DFT results

r²SCAN+rVV10 predicts that rock-salt SnSe in Fm-3m has a volume of the conventional unit cell (Z = 4) of 214.1 Å³.
HSE predicts that PdAuAgSn in I-4m2 has a unit cell volume of 142.3 Å³, a number of formula units Z of 2 and a volume per atom of 17.78 Å³.
MACE-MPA-0+D3(BJ) (machine-learned potential) predicts that Ga2Al2PSb3 in Pm has a cell volume of 212.1 Å³ and a number of formula units Z of 1.
HSE predicts that Hf<sub>2</sub>N<sub>2</sub>S in I4/mmm has a unit cell volume (Z = 2) of 200.2 Å³ and a volume per atom of 20.02 Å³.